SCAN gives Ca2Hf7O16 in R-3 a calculated min. direct gap of 4.990 eV.